compound, symmetry, case, functional, remark, result
Bi3SbO7, P-1, electrons, HSE06 + SOC, -, highest power factor over relaxation time (300 K) 7.8 ×10¹⁰ W/(m K² s); highest power factor over relaxation time (600 K) 17 ×10¹⁰ W/(m K² s); highest power factor over relaxation time (900 K) 22 ×10¹⁰ W/(m K² s)
N-melilite (Y2Si3O3N4), -, p-type conduction, r2SCAN + SOC, -, highest power factor over relaxation time (300 K) 5.8 ×10¹⁰ W/(m K² s); highest power factor over relaxation time (600 K) 14 ×10¹⁰ W/(m K² s); highest power factor over relaxation time (900 K) 20 ×10¹⁰ W/(m K² s)
TaNiAs, Pnma, holes, r2SCAN + SOC, "The undoped crystal's own electrons and holes change the coefficient by 10 μV/K or more up to 10²¹ per cm³ at 300 K, up to 10²¹ at 600 K and up to 10²¹ at 900 K, and the second set's often at heavier doping and lower temperature too. Those values hang on the overlap, and on giving electrons and holes the same relaxation time. r2SCAN can close a real gap. HSE06 gives these bands no gap", highest power factor over relaxation time (300 K) 22 ×10¹⁰ W/(m K² s); highest power factor over relaxation time (600 K) 41 ×10¹⁰ W/(m K² s); highest power factor over relaxation time (900 K) 31 ×10¹⁰ W/(m K² s)
CdZnSe2, "P-4m2, tetragonal", p-type conduction, HSE06 + SOC, -, "highest power factor over relaxation time (with a coefficient of at least 100 microvolt per K, 300 K) 6.6 ×10¹⁰ W/(m K² s); highest power factor over relaxation time (with a coefficient of at least 100 microvolt per K, 600 K) 21 ×10¹⁰ W/(m K² s)"
Ag2CdSnTe3S, "Cm, monoclinic", electron transport, r2SCAN + SOC, "The undoped crystal's own electrons and holes change the coefficient by 10 μV/K or more up to 10¹⁸ per cm³ at 600 K and up to 10¹⁹ at 900 K, and the second set's often at heavier doping and lower temperature too. Those values hang on the gap, and on giving electrons and holes the same relaxation time. r2SCAN usually makes a gap too narrow. HSE06 gives these bands a gap of 0.57 eV", "highest power factor over relaxation time (with a coefficient of at least 100 microvolt per K, 300 K) 0.97 ×10¹⁰ W/(m K² s); highest power factor over relaxation time (with a coefficient of at least 100 microvolt per K, 600 K) 8.3 ×10¹⁰ W/(m K² s)"
Ba2CaWO6, I4/m, holes, r2SCAN + SOC, -, highest power factor over relaxation time (300 K) 32 ×10¹⁰ W/(m K² s); highest power factor over relaxation time (600 K) 46 ×10¹⁰ W/(m K² s); highest power factor over relaxation time (900 K) 50 ×10¹⁰ W/(m K² s)
CuAuAl2Te4, "I-4, tetragonal", electron transport, HSE06 + SOC, -, highest power factor over relaxation time (300 K) 13 ×10¹⁰ W/(m K² s); highest power factor over relaxation time (600 K) 43 ×10¹⁰ W/(m K² s); highest power factor over relaxation time (900 K) 74 ×10¹⁰ W/(m K² s)
Mg2SnSiAs4, "I-4, tetragonal", electron transport, HSE06 + SOC, -, highest power factor over relaxation time (300 K) 12 ×10¹⁰ W/(m K² s); highest power factor over relaxation time (600 K) 42 ×10¹⁰ W/(m K² s); highest power factor over relaxation time (900 K) 74 ×10¹⁰ W/(m K² s)
Ca2(BO3)Cl, "P2_1/c, monoclinic", electron transport, r2SCAN + SOC, -, highest power factor over relaxation time (600 K) 7.8 ×10¹⁰ W/(m K² s); highest power factor over relaxation time (900 K) 14 ×10¹⁰ W/(m K² s)
Al4As2O9, Pbam, electrons, r2SCAN + SOC, -, highest power factor over relaxation time (300 K) 4.2 ×10¹⁰ W/(m K² s); highest power factor over relaxation time (600 K) 11 ×10¹⁰ W/(m K² s); highest power factor over relaxation time (900 K) 20 ×10¹⁰ W/(m K² s)
ZrSnTe, "P4/nmm, tetragonal", electron transport, r2SCAN + SOC, "The undoped crystal's own electrons and holes change the coefficient by 10 μV/K or more up to 10²¹ per cm³ at 300 K, up to 10²¹ at 600 K and up to 10²¹ at 900 K, and the second set's often at heavier doping and lower temperature too. Those values, of which some even have their sign reversed, hang on the overlap, and on giving electrons and holes the same relaxation time. r2SCAN can close a real gap. HSE06 gives these bands no gap", highest power factor over relaxation time (300 K) 24 ×10¹⁰ W/(m K² s)
Cd2As3I, "C2/c, monoclinic", electron transport, r2SCAN + SOC, -, highest power factor over relaxation time (300 K) 5.9 ×10¹⁰ W/(m K² s); highest power factor over relaxation time (600 K) 20 ×10¹⁰ W/(m K² s); highest power factor over relaxation time (900 K) 36 ×10¹⁰ W/(m K² s)
full-Heusler Ba2AuSb, -, p-type conduction, HSE06 + SOC, -, highest power factor over relaxation time (300 K) 27 ×10¹⁰ W/(m K² s); highest power factor over relaxation time (600 K) 78 ×10¹⁰ W/(m K² s); highest power factor over relaxation time (900 K) 120 ×10¹⁰ W/(m K² s)
Cd2BeO3, "Cmc2_1, orthorhombic", p-type conduction, HSE06 + SOC, -, highest power factor over relaxation time (300 K) 24 ×10¹⁰ W/(m K² s); highest power factor over relaxation time (600 K) 49 ×10¹⁰ W/(m K² s); highest power factor over relaxation time (900 K) 63 ×10¹⁰ W/(m K² s)
CaTe2, "I4/mcm, tetragonal", p-type conduction, r2SCAN + SOC, "The undoped crystal's own electrons and holes change the coefficient by 10 μV/K or more up to 10¹⁸ per cm³ at 300 K, up to 10¹⁹ at 600 K and up to 10²⁰ at 900 K, and the second set's often at heavier doping and lower temperature too. Those values, of which some even have their sign reversed, hang on the gap, and on giving electrons and holes the same relaxation time. r2SCAN usually makes a gap too narrow. HSE06 gives these bands a gap of 0.58 eV", highest power factor over relaxation time (300 K) 3.3 ×10¹⁰ W/(m K² s); highest power factor over relaxation time (600 K) 8.9 ×10¹⁰ W/(m K² s); highest power factor over relaxation time (900 K) 16 ×10¹⁰ W/(m K² s)
beta-diantimony tetroxide, "C2/c, monoclinic", electron transport, HSE06 + SOC, -, highest power factor over relaxation time (300 K) 7.8 ×10¹⁰ W/(m K² s); highest power factor over relaxation time (600 K) 18 ×10¹⁰ W/(m K² s); highest power factor over relaxation time (900 K) 28 ×10¹⁰ W/(m K² s)
half-Heusler ThPtSn, -, p-type conduction, HSE06 + SOC, -, highest power factor over relaxation time (300 K) 23 ×10¹⁰ W/(m K² s); highest power factor over relaxation time (600 K) 59 ×10¹⁰ W/(m K² s); highest power factor over relaxation time (900 K) 87 ×10¹⁰ W/(m K² s)
tetradymite-type Bi2TeSe2, -, electron transport, r2SCAN + SOC, "The undoped crystal's own electrons and holes change the coefficient by 10 μV/K or more up to 10¹⁸ per cm³ at 300 K, up to 10¹⁹ at 600 K and up to 10²⁰ at 900 K, and the second set's often at heavier doping and lower temperature too. Those values hang on the gap, and on giving electrons and holes the same relaxation time. r2SCAN usually makes a gap too narrow. HSE06 gives these bands a gap of 0.19 eV", highest power factor over relaxation time (300 K) 2.0 ×10¹⁰ W/(m K² s); highest power factor over relaxation time (600 K) 6.9 ×10¹⁰ W/(m K² s); highest power factor over relaxation time (900 K) 16 ×10¹⁰ W/(m K² s)
Pu2C3-type yttrium sesquicarbide, -, p-type conduction, r2SCAN + SOC, "The undoped crystal's own electrons and holes change the coefficient by 10 μV/K or more up to 10²¹ per cm³ at 300 K, up to 10²¹ at 600 K and up to 10²¹ at 900 K, and the second set's often at heavier doping and lower temperature too. Those values, of which some even have their sign reversed, hang on the overlap, and on giving electrons and holes the same relaxation time. r2SCAN can close a real gap. HSE06 gives these bands no gap", highest power factor over relaxation time (300 K) 2.1 ×10¹⁰ W/(m K² s); highest power factor over relaxation time (600 K) 1.6 ×10¹⁰ W/(m K² s); highest power factor over relaxation time (900 K) 0.20 ×10¹⁰ W/(m K² s)
Ba(ClO4)2·3H2O, "P6_3/m, hexagonal", p-type conduction, HSE06 + SOC, "The holes are so heavy that they may hop rather than move in bands, which the calculation assumes", highest power factor over relaxation time (300 K) 11 ×10¹⁰ W/(m K² s)
X2-Lu2SiO5, C2/c, holes, HSE06 + SOC, -, highest power factor over relaxation time (300 K) 15 ×10¹⁰ W/(m K² s); highest power factor over relaxation time (600 K) 17 ×10¹⁰ W/(m K² s)
Cu2In2Se3S, "C2, monoclinic", electron transport, r2SCAN + SOC, "The undoped crystal's own electrons and holes change the coefficient by 10 μV/K or more up to 10¹⁸ per cm³ at 600 K and up to 10¹⁹ at 900 K, and the second set's often at heavier doping and lower temperature too. Those values hang on the gap, and on giving electrons and holes the same relaxation time. r2SCAN usually makes a gap too narrow. HSE06 gives these bands a gap of 0.85 eV", highest power factor over relaxation time (300 K) 0.71 ×10¹⁰ W/(m K² s); highest power factor over relaxation time (600 K) 2.3 ×10¹⁰ W/(m K² s); highest power factor over relaxation time (900 K) 4.7 ×10¹⁰ W/(m K² s)
SrSn4Te5, "Immm, orthorhombic", electron transport, r2SCAN + SOC, "The undoped crystal's own electrons and holes change the coefficient by 10 μV/K or more up to 10¹⁸ per cm³ at 600 K and up to 10¹⁹ at 900 K, and the second set's often at heavier doping and lower temperature too. Those values hang on the gap, and on giving electrons and holes the same relaxation time. r2SCAN usually makes a gap too narrow. HSE06 gives these bands a gap of 0.48 eV", "highest power factor over relaxation time (with a coefficient of at least 100 microvolt per K, 300 K) 13 ×10¹⁰ W/(m K² s); highest power factor over relaxation time (with a coefficient of at least 100 microvolt per K, 600 K) 54 ×10¹⁰ W/(m K² s)"
NaBa4B3N6, "Im-3m, cubic", p-type conduction, r2SCAN + SOC, -, highest power factor over relaxation time (300 K) 22 ×10¹⁰ W/(m K² s); highest power factor over relaxation time (600 K) 62 ×10¹⁰ W/(m K² s); highest power factor over relaxation time (900 K) 93 ×10¹⁰ W/(m K² s)
BaCaZr2O6, "Imm2, orthorhombic", electron transport, r2SCAN + SOC, -, "highest power factor over relaxation time (with a coefficient of at least 100 microvolt per K, 300 K) 14 ×10¹⁰ W/(m K² s)"
silver indium tungstate, "P2/c, monoclinic", p-type conduction, r2SCAN + SOC, "The holes are so heavy that they may hop rather than move in bands, which the calculation assumes", highest power factor over relaxation time (300 K) 5.4 ×10¹⁰ W/(m K² s); highest power factor over relaxation time (600 K) 6.3 ×10¹⁰ W/(m K² s); highest power factor over relaxation time (900 K) 6.1 ×10¹⁰ W/(m K² s)
O1-NiO2, P-3m1, electrons, HSE06 + SOC, -, highest power factor over relaxation time (300 K) 23 ×10¹⁰ W/(m K² s); highest power factor over relaxation time (600 K) 65 ×10¹⁰ W/(m K² s); highest power factor over relaxation time (900 K) 100 ×10¹⁰ W/(m K² s)
Mg6Bi2PN, "Fm-3m, cubic", electron transport, HSE06 + SOC, -, "highest power factor over relaxation time (with a coefficient of at least 100 microvolt per K, 600 K) 26 ×10¹⁰ W/(m K² s)"
Ca3CrN4, "Pnma, orthorhombic", electron transport, HSE06 + SOC, -, highest power factor over relaxation time (300 K) 5.6 ×10¹⁰ W/(m K² s); highest power factor over relaxation time (600 K) 15 ×10¹⁰ W/(m K² s); highest power factor over relaxation time (900 K) 22 ×10¹⁰ W/(m K² s)
CaGe3S4, "Cmcm, orthorhombic", p-type conduction, r2SCAN + SOC, "The undoped crystal's own electrons and holes change the coefficient by 10 μV/K or more up to 10¹⁸ per cm³ at 900 K, and the second set's often at heavier doping and lower temperature too. Those values hang on the gap, and on giving electrons and holes the same relaxation time. r2SCAN usually makes a gap too narrow. HSE06 gives these bands a gap of 1.10 eV", "highest power factor over relaxation time (with a coefficient of at least 100 microvolt per K, 300 K) 2.4 ×10¹⁰ W/(m K² s); highest power factor over relaxation time (with a coefficient of at least 100 microvolt per K, 600 K) 6.0 ×10¹⁰ W/(m K² s)"
Lu4Hf3O12, P-1, holes, r2SCAN + SOC, "The holes are so heavy that they may hop rather than move in bands, which the calculation assumes", highest power factor over relaxation time (300 K) 7.4 ×10¹⁰ W/(m K² s); highest power factor over relaxation time (600 K) 9.2 ×10¹⁰ W/(m K² s); highest power factor over relaxation time (900 K) 9.4 ×10¹⁰ W/(m K² s)
β-silver bismuth selenide, -, electron transport, r2SCAN + SOC, "The undoped crystal's own electrons and holes change the coefficient by 10 μV/K or more up to 10¹⁸ per cm³ at 300 K, up to 10¹⁹ at 600 K and up to 10²⁰ at 900 K, and the second set's often at heavier doping and lower temperature too. Those values, of which some even have their sign reversed, hang on the gap, and on giving electrons and holes the same relaxation time. r2SCAN usually makes a gap too narrow. HSE06 gives these bands a gap of 0.38 eV", "highest power factor over relaxation time (with a coefficient of at least 100 microvolt per K, 300 K) 5.7 ×10¹⁰ W/(m K² s); highest power factor over relaxation time (with a coefficient of at least 100 microvolt per K, 600 K) 21 ×10¹⁰ W/(m K² s)"